Computed values

crystal  space group  functional  result
Sr2HfRuO6  I4/m  DFT (PBEsol)  volume of the unit cell (Z = 2) 253.5 Å³
Cu2CdSnSeTe3  Cm  MACE-MPA-0 (machine-learned potential)  volume of the unit cell (16 atoms) 475.6 Å³
In4Ga3Sb3As4  R3m  Hartree-Fock  volume of the unit cell (hexagonal axes, 42 atoms) 1249 Å³
Ti7CrGa8  I4/mmm  DFT (r2SCAN)  volume of the unit cell (Z = 2) 493.1 Å³; volume per atom 15.41 Å³
Ga4NPAs2  I-4  DFT (PBEsol)  volume of the unit cell 297.3 Å³; number of formula units Z 2
GaCrMoTe4  R3m  DFT (r2SCAN)  volume of the unit cell (hexagonal axes) 2173 Å³; number of atoms in the cell 84
In3Al2GaP5Bi  Cm  DFT (r2SCAN)  volume of the unit cell 593.4 Å³; number of atoms in the cell 24
Na2In3Br4Cl  C2/m  DFT (r2SCAN)  volume of the unit cell 624.9 Å³; number of formula units Z 2
LiPaBr6  C2/m  r2SCAN+rVV10  volume of the unit cell (Z = 2) 500.0 Å³; volume per atom 31.25 Å³
ZnPo  P63mc  SG4  volume of the unit cell (Z = 2) 123.5 Å³; volume per atom 30.88 Å³
CaFeCoC2  I-4m2  DFT (r2SCAN)  volume of the unit cell 115.0 Å³; number of formula units Z 2
ZnNi3TiSiO8  R3m  CHGNet 0.3.0 (machine-learned potential)  volume of the unit cell (hexagonal axes) 432.8 Å³; number of formula units Z 3; volume per atom 10.30 Å³